First-principles data

DFT (r2SCAN) predicts that orthorhombic Zr3NiPt2Zn2Al in Amm2 has an orbital-resolved DOS at EF for Zr 4d (eV⁻¹ per Zr atom) of 0.88, an orbital-resolved DOS at EF for Ni 3d (eV⁻¹ per Ni atom) of 0.46, an orbital-resolved DOS at EF for Pt 5d (eV⁻¹ per Pt atom) of 0.18, an orbital-resolved DOS at EF for Zn 3d (eV⁻¹ per Zn atom) of 0.012 and an orbital-resolved DOS at EF for Al 3p (eV⁻¹ per Al atom) of 0.49. DFT (r2SCAN) predicts that orthorhombic CuAgZn3 in Pnma has an orbital-resolved DOS at EF for Cu 3d (eV⁻¹ per Cu atom) of 0.056, an orbital-resolved DOS at EF for Ag 4d (eV⁻¹ per Ag atom) of 0.032 and an orbital-resolved DOS at EF for Zn 3d (eV⁻¹ per Zn atom) of 0.005. DFT (r2SCAN) predicts that monoclinic MnNi4Zn in C2/m has an orbital-resolved DOS at EF for Mn 3d (eV⁻¹ per Mn atom) of 0.29, an orbital-resolved DOS at EF for Ni 3d (eV⁻¹ per Ni atom) of 0.83 and an orbital-resolved DOS at EF for Zn 3d (eV⁻¹ per Zn atom) of 0.018. DFT (r2SCAN) predicts that monoclinic Zr4Nb2C3P3 in C2/c has an orbital-resolved DOS at EF for Zr 4d (eV⁻¹ per Zr atom) of 0.39, an orbital-resolved DOS at EF for Nb 4d (eV⁻¹ per Nb atom) of 0.51, an orbital-resolved DOS at EF for C 2p (eV⁻¹ per C atom) of 0.081 and an orbital-resolved DOS at EF for P 3p (eV⁻¹ per P atom) of 0.13. DFT (r2SCAN) gives tetragonal HfZrBi in P4/nmm an orbital-resolved DOS at EF for Hf 5d (eV⁻¹ per Hf atom) of 0.81, an orbital-resolved DOS at EF for Zr 4d (eV⁻¹ per Zr atom) of 1.11, an orbital-resolved DOS at EF for Bi 6s (eV⁻¹ per Bi atom) of 0.010 and an orbital-resolved DOS at EF for Bi 6p (eV⁻¹ per Bi atom) of 0.074. DFT (r2SCAN) predicts that HoPdTl in P-62m has an orbital-resolved DOS at EF for Ho 5d (eV⁻¹ per Ho atom) of 1.01, an orbital-resolved DOS at EF for Pd 4d (eV⁻¹ per Pd atom) of 0.19, an orbital-resolved DOS at EF for Tl 6s (eV⁻¹ per Tl atom) of 0.029 and an orbital-resolved DOS at EF for Tl 6p (eV⁻¹ per Tl atom) of 0.80. DFT (r2SCAN) gives tetragonal Ti3Nb2Rh2 in I4/mmm an orbital-resolved DOS at EF for Ti 3d (eV⁻¹ per Ti atom) of 0.71, an orbital-resolved DOS at EF for Nb 4d (eV⁻¹ per Nb atom) of 0.69 and an orbital-resolved DOS at EF for Rh 4d (eV⁻¹ per Rh atom) of 0.43. DFT (r2SCAN) gives YTaB4 in P6/mmm an orbital-resolved DOS at EF for Y 4d (eV⁻¹ per Y atom) of 0.24, an orbital-resolved DOS at EF for Ta 5d (eV⁻¹ per Ta atom) of 0.37 and an orbital-resolved DOS at EF for B 2p (eV⁻¹ per B atom) of 0.060. DFT (r2SCAN) predicts that hexagonal MoNi3Pd3 in P63/m has an orbital-resolved DOS at EF for Mo 4d (eV⁻¹ per Mo atom) of 0.81, an orbital-resolved DOS at EF for Ni 3d (eV⁻¹ per Ni atom) of 0.48 and an orbital-resolved DOS at EF for Pd 4d (eV⁻¹ per Pd atom) of 0.38. DFT (r2SCAN) predicts that monoclinic Sr3CaAg in Cm has an orbital-resolved DOS at EF for Sr 4d (eV⁻¹ per Sr atom) of 0.88, an orbital-resolved DOS at EF for Ca 3d (eV⁻¹ per Ca atom) of 0.58 and an orbital-resolved DOS at EF for Ag 4d (eV⁻¹ per Ag atom) of 0.022. DFT (r2SCAN) predicts that hexagonal LaFe6Si6 in P6/mmm has an orbital-resolved DOS at EF for La 5d (eV⁻¹ per La atom) of 0.52, an orbital-resolved DOS at EF for La 4f (eV⁻¹ per La atom) of 0.049, an orbital-resolved DOS at EF for Fe 3d (eV⁻¹ per Fe atom) of 0.49 and an orbital-resolved DOS at EF for Si 3p (eV⁻¹ per Si atom) of 0.14. DFT (r2SCAN) gives orthorhombic La7Pt2Te2 in Imm2 an orbital-resolved DOS at EF for La 5d (eV⁻¹ per La atom) of 0.97, an orbital-resolved DOS at EF for La 4f (eV⁻¹ per La atom) of 0.11, an orbital-resolved DOS at EF for Pt 5d (eV⁻¹ per Pt atom) of 0.14, an orbital-resolved DOS at EF for Te 5s (eV⁻¹ per Te atom) of 0.022 and an orbital-resolved DOS at EF for Te 5p (eV⁻¹ per Te atom) of 0.10. DFT (r2SCAN) predicts that monoclinic FeNi5Pd6 in P2/m has an orbital-resolved DOS at EF for Fe 3d (eV⁻¹ per Fe atom) of 0.50, an orbital-resolved DOS at EF for Ni 3d (eV⁻¹ per Ni atom) of 1.32 and an orbital-resolved DOS at EF for Pd 4d (eV⁻¹ per Pd atom) of 0.52. DFT (r2SCAN) gives cubic Ti6InSb in Pm-3 an orbital-resolved DOS at EF for Ti 3d (eV⁻¹ per Ti atom) of 0.78, an orbital-resolved DOS at EF for In 5s (eV⁻¹ per In atom) of 0.014, an orbital-resolved DOS at EF for In 5p (eV⁻¹ per In atom) of 0.15, an orbital-resolved DOS at EF for Sb 5s (eV⁻¹ per Sb atom) of 0.007 and an orbital-resolved DOS at EF for Sb 5p (eV⁻¹ per Sb atom) of 0.074. DFT (r2SCAN) predicts that tetragonal BaPd2InAl in P4/nmm has an orbital-resolved DOS at EF for Ba 5d (eV⁻¹ per Ba atom) of 0.55, an orbital-resolved DOS at EF for Pd 4d (eV⁻¹ per Pd atom) of 0.21, an orbital-resolved DOS at EF for In 5s (eV⁻¹ per In atom) of 0.063, an orbital-resolved DOS at EF for In 5p (eV⁻¹ per In atom) of 0.83 and an orbital-resolved DOS at EF for Al 3p (eV⁻¹ per Al atom) of 0.49. DFT (r2SCAN) predicts that Zr7S12 in P-1 has an orbital-resolved DOS at EF for Zr 4d (eV⁻¹ per Zr atom) of 0.70 and an orbital-resolved DOS at EF for S 3p (eV⁻¹ per S atom) of 0.10. DFT (r2SCAN) gives monoclinic NiPtZn3 in C2/c an orbital-resolved DOS at EF for Ni 3d (eV⁻¹ per Ni atom) of 0.39, an orbital-resolved DOS at EF for Pt 5d (eV⁻¹ per Pt atom) of 0.16 and an orbital-resolved DOS at EF for Zn 3d (eV⁻¹ per Zn atom) of 0.008. DFT (r2SCAN) gives hexagonal Ag5Zn in P-62m an orbital-resolved DOS at EF for Ag 4d (eV⁻¹ per Ag atom) of 0.035 and an orbital-resolved DOS at EF for Zn 3d (eV⁻¹ per Zn atom) of 0.004. DFT (r2SCAN) gives rhombohedral Cu4BiP10 in R3m an orbital-resolved DOS at EF for Cu 3d (eV⁻¹ per Cu atom) of 0.053, an orbital-resolved DOS at EF for Bi 6s (eV⁻¹ per Bi atom) of 0.037, an orbital-resolved DOS at EF for Bi 6p (eV⁻¹ per Bi atom) of 1.07 and an orbital-resolved DOS at EF for P 3p (eV⁻¹ per P atom) of 0.11. DFT (r2SCAN) predicts that orthorhombic La2CoAu in Amm2 has an orbital-resolved DOS at EF for La 5d (eV⁻¹ per La atom) of 0.72, an orbital-resolved DOS at EF for La 4f (eV⁻¹ per La atom) of 0.065, an orbital-resolved DOS at EF for Co 3d (eV⁻¹ per Co atom) of 0.36 and an orbital-resolved DOS at EF for Au 5d (eV⁻¹ per Au atom) of 0.037. DFT (r2SCAN) gives monoclinic Ba6IrAg2 in P21/c an orbital-resolved DOS at EF for Ba 5d (eV⁻¹ per Ba atom) of 0.69, an orbital-resolved DOS at EF for Ir 5d (eV⁻¹ per Ir atom) of 0.13 and an orbital-resolved DOS at EF for Ag 4d (eV⁻¹ per Ag atom) of 0.017. r2SCAN+rVV10 predicts that tetragonal Ca3LaSe4 in I4/mmm has an orbital-resolved DOS at EF for Ca 3d (eV⁻¹ per Ca atom) of 0.27, an orbital-resolved DOS at EF for La 5d (eV⁻¹ per La atom) of 0.88, an orbital-resolved DOS at EF for La 4f (eV⁻¹ per La atom) of 0.11 and an orbital-resolved DOS at EF for Se 4p (eV⁻¹ per Se atom) of 0.028. DFT (r2SCAN) predicts that orthorhombic La2YRh in Pnma has an orbital-resolved DOS at EF for La 5d (eV⁻¹ per La atom) of 0.89, an orbital-resolved DOS at EF for La 4f (eV⁻¹ per La atom) of 0.082, an orbital-resolved DOS at EF for Y 4d (eV⁻¹ per Y atom) of 0.85 and an orbital-resolved DOS at EF for Rh 4d (eV⁻¹ per Rh atom) of 0.24. DFT (r2SCAN) gives CaMg6In2 in P4/mmm an orbital-resolved DOS at EF for Ca 3d (eV⁻¹ per Ca atom) of 0.45, an orbital-resolved DOS at EF for In 5s (eV⁻¹ per In atom) of 0.054 and an orbital-resolved DOS at EF for In 5p (eV⁻¹ per In atom) of 0.81. DFT (r2SCAN) predicts that tetragonal ZrGa2 in I41/amd has an orbital-resolved DOS at EF for Zr 4d (eV⁻¹ per Zr atom) of 0.57, an orbital-resolved DOS at EF for Ga 4s (eV⁻¹ per Ga atom) of 0.054 and an orbital-resolved DOS at EF for Ga 4p (eV⁻¹ per Ga atom) of 0.15. DFT (r2SCAN) predicts that hexagonal V3SiC2 in P63/mmc has an orbital-resolved DOS at EF for V 3d (eV⁻¹ per V atom) of 1.07, an orbital-resolved DOS at EF for Si 3p (eV⁻¹ per Si atom) of 0.24 and an orbital-resolved DOS at EF for C 2p (eV⁻¹ per C atom) of 0.13. DFT (r2SCAN) gives tetragonal HfZr2Sb2 in P4/mbm an orbital-resolved DOS at EF for Hf 5d (eV⁻¹ per Hf atom) of 0.80, an orbital-resolved DOS at EF for Zr 4d (eV⁻¹ per Zr atom) of 0.54, an orbital-resolved DOS at EF for Sb 5s (eV⁻¹ per Sb atom) of 0.009 and an orbital-resolved DOS at EF for Sb 5p (eV⁻¹ per Sb atom) of 0.073. DFT (r2SCAN) predicts that monoclinic Y2Au3Ga2 in C2/m has an orbital-resolved DOS at EF for Y 4d (eV⁻¹ per Y atom) of 0.74, an orbital-resolved DOS at EF for Au 5d (eV⁻¹ per Au atom) of 0.088, an orbital-resolved DOS at EF for Ga 4s (eV⁻¹ per Ga atom) of 0.026 and an orbital-resolved DOS at EF for Ga 4p (eV⁻¹ per Ga atom) of 0.45. DFT (r2SCAN) predicts that Mg5In2Sn2 in C2/m has an orbital-resolved DOS at EF for In 5s (eV⁻¹ per In atom) of 0.12, an orbital-resolved DOS at EF for In 5p (eV⁻¹ per In atom) of 0.48, an orbital-resolved DOS at EF for Sn 5s (eV⁻¹ per Sn atom) of 0.049 and an orbital-resolved DOS at EF for Sn 5p (eV⁻¹ per Sn atom) of 0.43. DFT (r2SCAN) gives orthorhombic FeZn in Pmma an orbital-resolved DOS at EF for Fe 3d (eV⁻¹ per Fe atom) of 0.57 and an orbital-resolved DOS at EF for Zn 3d (eV⁻¹ per Zn atom) of 0.011. DFT (r2SCAN) predicts that Mg3Rh2Pt in Cmmm has an orbital-resolved DOS at EF for Rh 4d (eV⁻¹ per Rh atom) of 0.54 and an orbital-resolved DOS at EF for Pt 5d (eV⁻¹ per Pt atom) of 0.29. DFT (r2SCAN) gives monoclinic Y3Ag2In4 in C2/m an orbital-resolved DOS at EF for Y 4d (eV⁻¹ per Y atom) of 0.95, an orbital-resolved DOS at EF for Ag 4d (eV⁻¹ per Ag atom) of 0.064, an orbital-resolved DOS at EF for In 5s (eV⁻¹ per In atom) of 0.022 and an orbital-resolved DOS at EF for In 5p (eV⁻¹ per In atom) of 0.26.